Computed values

[a dielectric-dependent hybrid + spin-orbit coupling] β-(AlxGa1−x)2O3 (x = 0.125)/β-AlxIn1−xGaO3 (x = 0.75) heterostructure, pseudomorphic on β-Al0.25Ga1.75O3(010): CBO (β-Al0.75In0.25GaO3 − β-Al0.25Ga1.75O3) = 0.250 eV, calculated Eg(β-Al0.25Ga1.75O3) = 5.310 eV, calculated Eg(β-Al0.75In0.25GaO3) = 5.584 eV
[HSE06 + spin-orbit coupling] GaAs1−xSbx (x = 0.125)/GaAs heterostructure, pseudomorphic on AlAs(001): CBO (GaAs − GaAs0.875Sb0.125) = 0.034 eV, VBO (GaAs0.875Sb0.125 − GaAs) = 0.193 eV, calculated Eg(GaAs0.875Sb0.125) = 1.044 eV, calculated Eg(GaAs) = 1.271 eV
[HSE06 + spin-orbit coupling] In0.5Ga0.5As0.3125P0.6875/ZnS1−xSex (x = 0.625) heterostructure, pseudomorphic on Ge(110) (remark: this method failed a lab check: barrier for electrons): CBO (ZnS0.375Se0.625 − In0.5Ga0.5As0.3125P0.6875) = 0.005 eV
[HSE06 + spin-orbit coupling] AlxGa1−xAs (x = 0.5625)/InxAl1−xP (x = 0.5625) heterostructure, pseudomorphic on GaAs(001): CBO (In0.5625Al0.4375P − Al0.5625Ga0.4375As) = -0.130 eV, VBO (Al0.5625Ga0.4375As − In0.5625Al0.4375P) = 0.377 eV, calculated Eg(Al0.5625Ga0.4375As) = 1.956 eV, calculated Eg(In0.5625Al0.4375P) = 2.203 eV
[HSE06 + spin-orbit coupling] In0.125Al0.375Ga0.5N/AlxGa1−xN (x = 0.25) heterostructure, pseudomorphic on GaN(0001): CBO (Al0.25Ga0.75N − In0.125Al0.375Ga0.5N) = 0.235 eV, calculated Eg(In0.125Al0.375Ga0.5N) = 3.254 eV, calculated Eg(Al0.25Ga0.75N) = 3.683 eV
[a dielectric-dependent hybrid + spin-orbit coupling] CaHfO3/YLuO3 on KTaO3(001) (remark: this method failed a lab check: barrier for electrons): CBO (YLuO3 − CaHfO3) = 0.639 eV
[HSE06 + spin-orbit coupling] In0.375Ga0.625As0.875Sb0.125/In0.0625Al0.9375As0.625Sb0.375 on InP(001): CBO (In0.0625Al0.9375As0.625Sb0.375 − In0.375Ga0.625As0.875Sb0.125) = 0.800 eV, VBO (In0.375Ga0.625As0.875Sb0.125 − In0.0625Al0.9375As0.625Sb0.375) = 0.251 eV, calculated Eg(In0.375Ga0.625As0.875Sb0.125) = 0.502 eV, calculated Eg(In0.0625Al0.9375As0.625Sb0.375) = 1.55 eV
[HSE06 + spin-orbit coupling] Zn0.625Mg0.375S0.625Se0.375/HgxZn1−xS (x = 0.5) heterostructure, pseudomorphic on Zn0.5625Cd0.4375S(001): CBO (Hg0.5Zn0.5S − Zn0.625Mg0.375S0.625Se0.375) = -1.292 eV, VBO (Zn0.625Mg0.375S0.625Se0.375 − Hg0.5Zn0.5S) = -0.315 eV, calculated Eg(Zn0.625Mg0.375S0.625Se0.375) = 3.177 eV, calculated Eg(Hg0.5Zn0.5S) = 1.571 eV
[HSE06 + spin-orbit coupling] GaSb/Al0.25Ga0.75As0.25Sb0.75 heterostructure, pseudomorphic on GaSb(001): CBO (Al0.25Ga0.75As0.25Sb0.75 − GaSb) = -0.060 eV, VBO (GaSb − Al0.25Ga0.75As0.25Sb0.75) = 0.162 eV, calculated Eg(GaSb) = 0.589 eV, calculated Eg(Al0.25Ga0.75As0.25Sb0.75) = 0.691 eV
[HSE06 + spin-orbit coupling] MgTe/HgxMg1−xTe (x = 0.625) heterostructure, pseudomorphic on CdTe(001): CBO (Hg0.625Mg0.375Te − MgTe) = -1.419 eV, VBO (MgTe − Hg0.625Mg0.375Te) = -0.748 eV, calculated Eg(MgTe) = 2.935 eV, calculated Eg(Hg0.625Mg0.375Te) = 0.767 eV
[HSE06 + spin-orbit coupling] GaAs1−xSbx (x = 0.5625)/Al0.25Ga0.75As0.5Sb0.5 heterostructure, pseudomorphic on InP(001): CBO (Al0.25Ga0.75As0.5Sb0.5 − GaAs0.4375Sb0.5625) = 0.177 eV, VBO (GaAs0.4375Sb0.5625 − Al0.25Ga0.75As0.5Sb0.5) = 0.190 eV, calculated Eg(GaAs0.4375Sb0.5625) = 0.693 eV, calculated Eg(Al0.25Ga0.75As0.5Sb0.5) = 1.06 eV
[HSE06 + spin-orbit coupling] InxGa1−xAs (x = 0.375)/GaAs1−xSbx (x = 0.25) heterostructure, pseudomorphic on In0.375Al0.625As(001): CBO (GaAs0.75Sb0.25 − In0.375Ga0.625As) = 0.273 eV, VBO (In0.375Ga0.625As − GaAs0.75Sb0.25) = -0.258 eV, calculated Eg(In0.375Ga0.625As) = 0.726 eV, calculated Eg(GaAs0.75Sb0.25) = 0.742 eV
[HSE06 + spin-orbit coupling] Ge/Al0.9375Ga0.0625As on GaAs(110) (remark: this method failed a lab check: barrier for electrons): CBO (Al0.9375Ga0.0625As − Ge) = 0.047 eV
[a dielectric-dependent hybrid + spin-orbit coupling] LaScxIn1−xO3 (x = 0.75)/KTaxNb1−xO3 (x = 0.5) heterostructure, pseudomorphic on KTa0.75Sb0.25O3(001) (remark: this method failed a lab check: barrier for electrons): CBO (KTa0.5Nb0.5O3 − LaSc0.75In0.25O3) = -3.275 eV
[HSE06 + spin-orbit coupling] In0.9375Al0.0625As0.875Sb0.125/In0.125Al0.875As0.5625Sb0.4375 heterostructure, pseudomorphic on GaSb(001): CBO (In0.125Al0.875As0.5625Sb0.4375 − In0.9375Al0.0625As0.875Sb0.125) = 1.00 eV, VBO (In0.9375Al0.0625As0.875Sb0.125 − In0.125Al0.875As0.5625Sb0.4375) = 0.0709 eV, calculated Eg(In0.9375Al0.0625As0.875Sb0.125) = 0.250 eV, calculated Eg(In0.125Al0.875As0.5625Sb0.4375) = 1.33 eV
[a dielectric-dependent hybrid + spin-orbit coupling] La0.5Bi0.5AlO3/LaAl0.75Sc0.25O3 on NdGaO3(001) (remark: this method failed a lab check: barrier for electrons): CBO (LaAl0.75Sc0.25O3 − La0.5Bi0.5AlO3) = 1.207 eV
[a dielectric-dependent hybrid + spin-orbit coupling] BaSnxTi1−xO3 (x = 0.25)/SrZrxSn1−xO3 (x = 0.5) heterostructure, pseudomorphic on BaSn0.25Ti0.75O3(001) (remark: this method failed a lab check: barrier for electrons): CBO (SrZr0.5Sn0.5O3 − BaSn0.25Ti0.75O3) = 2.701 eV
[HSE06 + spin-orbit coupling] AlxGa1−xAs (x = 0.625)/In0.0625Al0.1875Ga0.75As0.375P0.625 heterostructure, pseudomorphic on GaAs(001): CBO (In0.0625Al0.1875Ga0.75As0.375P0.625 − Al0.625Ga0.375As) = -0.0727 eV, VBO (Al0.625Ga0.375As − In0.0625Al0.1875Ga0.75As0.375P0.625) = -0.0428 eV, calculated Eg(Al0.625Ga0.375As) = 1.95 eV, calculated Eg(In0.0625Al0.1875Ga0.75As0.375P0.625) = 1.84 eV
[HSE06 + spin-orbit coupling] InxGa1−xAs (x = 0.4375)/In0.4375Al0.5625As0.0625P0.9375 heterostructure, pseudomorphic on GaAs(001): CBO (In0.4375Al0.5625As0.0625P0.9375 − In0.4375Ga0.5625As) = 0.474 eV, VBO (In0.4375Ga0.5625As − In0.4375Al0.5625As0.0625P0.9375) = 0.889 eV, calculated Eg(In0.4375Ga0.5625As) = 0.784 eV, calculated Eg(In0.4375Al0.5625As0.0625P0.9375) = 2.147 eV
[HSE06 + spin-orbit coupling] GaSb/In0.6875Ga0.3125As0.9375Sb0.0625 heterostructure, pseudomorphic on GaSb(001): CBO (In0.6875Ga0.3125As0.9375Sb0.0625 − GaSb) = -0.870 eV, VBO (GaSb − In0.6875Ga0.3125As0.9375Sb0.0625) = 0.395 eV, calculated Eg(GaSb) = 0.589 eV, calculated Eg(In0.6875Ga0.3125As0.9375Sb0.0625) = 0.114 eV
[HSE06 + spin-orbit coupling] MgS0.75Te0.25/Hg0.0625Cd0.9375S on InP(001): CBO (Hg0.0625Cd0.9375S − MgS0.75Te0.25) = -1.444 eV, VBO (MgS0.75Te0.25 − Hg0.0625Cd0.9375S) = 0.317 eV, calculated Eg(MgS0.75Te0.25) = 3.087 eV, calculated Eg(Hg0.0625Cd0.9375S) = 1.961 eV
[a dielectric-dependent hybrid + spin-orbit coupling] β-(AlxGa1−x)2O3 (x = 0.125)/β-(AlxGa1−x)2O3 (x = 0.75) heterostructure, pseudomorphic on β-Al1.25Ga0.75O3(−201): CBO (β-Al1.5Ga0.5O3 − β-Al0.25Ga1.75O3) = 1.102 eV, calculated Eg(β-Al0.25Ga1.75O3) = 5.501 eV, calculated Eg(β-Al1.5Ga0.5O3) = 6.984 eV
[HSE06 + spin-orbit coupling] InAs/Hg0.125Cd0.3125Mg0.5625Se heterostructure, pseudomorphic on InAs(110) (remark: this method failed a lab check: barrier for electrons): CBO (Hg0.125Cd0.3125Mg0.5625Se − InAs) = 0.563 eV
[HSE06 + spin-orbit coupling] Al0.375Ga0.625As0.625Sb0.375/In0.125Ga0.875As0.625Sb0.375 heterostructure, pseudomorphic on InP(001): CBO (In0.125Ga0.875As0.625Sb0.375 − Al0.375Ga0.625As0.625Sb0.375) = -0.430 eV, VBO (Al0.375Ga0.625As0.625Sb0.375 − In0.125Ga0.875As0.625Sb0.375) = -0.195 eV, calculated Eg(Al0.375Ga0.625As0.625Sb0.375) = 1.22 eV, calculated Eg(In0.125Ga0.875As0.625Sb0.375) = 0.596 eV
[HSE06 + spin-orbit coupling] In0.3125Ga0.6875As/Al0.625Ga0.375As0.4375Sb0.5625 on InP(001): CBO (Al0.625Ga0.375As0.4375Sb0.5625 − In0.3125Ga0.6875As) = 1.04 eV, VBO (In0.3125Ga0.6875As − Al0.625Ga0.375As0.4375Sb0.5625) = -0.137 eV, calculated Eg(In0.3125Ga0.6875As) = 0.589 eV, calculated Eg(Al0.625Ga0.375As0.4375Sb0.5625) = 1.49 eV
[HSE06 + spin-orbit coupling] Si/Si0.40625Ge0.59375 on Si(110): CBO (Si0.40625Ge0.59375 − Si) = 0.136 eV, VBO (Si − Si0.40625Ge0.59375) = -0.643 eV, calculated Eg(Si) = 1.12 eV, calculated Eg(Si0.40625Ge0.59375) = 0.616 eV
[HSE06 + spin-orbit coupling] InxGa1−xSb (x = 0.4375)/In0.1875Al0.3125Ga0.5Sb heterostructure, pseudomorphic on In0.375Al0.625Sb(001): CBO (In0.1875Al0.3125Ga0.5Sb − In0.4375Ga0.5625Sb) = 0.342 eV, VBO (In0.4375Ga0.5625Sb − In0.1875Al0.3125Ga0.5Sb) = 0.0915 eV, calculated Eg(In0.4375Ga0.5625Sb) = 0.227 eV, calculated Eg(In0.1875Al0.3125Ga0.5Sb) = 0.660 eV
[HSE06 + spin-orbit coupling] In0.8125Al0.1875As0.5P0.5/InP on InP(110): CBO (InP − In0.8125Al0.1875As0.5P0.5) = -0.034 eV, VBO (In0.8125Al0.1875As0.5P0.5 − InP) = 0.172 eV, calculated Eg(In0.8125Al0.1875As0.5P0.5) = 1.246 eV, calculated Eg(InP) = 1.384 eV
[HSE06 + spin-orbit coupling] MgxZn1−xO (x = 0.1875)/ZnO heterostructure, pseudomorphic on Cd0.125Zn0.875O(0001): CBO (ZnO − Mg0.1875Zn0.8125O) = -0.268 eV, calculated Eg(Mg0.1875Zn0.8125O) = 2.866 eV, calculated Eg(ZnO) = 2.479 eV
[HSE06 + spin-orbit coupling] In0.875Al0.125As0.3125Sb0.6875/Cd0.3125Mg0.6875S0.125Te0.875 heterostructure, pseudomorphic on MgS0.1875Te0.8125(110) (remark: this method failed a lab check: barrier for electrons): CBO (Cd0.3125Mg0.6875S0.125Te0.875 − In0.875Al0.125As0.3125Sb0.6875) = 0.983 eV
[HSE06 + spin-orbit coupling] Zn0.1875Cd0.8125Se/Zn0.375Cd0.25Mg0.375S0.0625Se0.875Te0.0625 on InP(001): CBO (Zn0.375Cd0.25Mg0.375S0.0625Se0.875Te0.0625 − Zn0.1875Cd0.8125Se) = 0.614 eV, VBO (Zn0.1875Cd0.8125Se − Zn0.375Cd0.25Mg0.375S0.0625Se0.875Te0.0625) = 0.189 eV, calculated Eg(Zn0.1875Cd0.8125Se) = 1.46 eV, calculated Eg(Zn0.375Cd0.25Mg0.375S0.0625Se0.875Te0.0625) = 2.26 eV
[a dielectric-dependent hybrid + spin-orbit coupling] CaHfxTi1−xO3 (x = 0.5)/YAlxLu1−xO3 (x = 0.5) heterostructure, pseudomorphic on SrTiO3(001) (remark: this method failed a lab check: barrier for electrons): CBO (YAl0.5Lu0.5O3 − CaHf0.5Ti0.5O3) = 2.674 eV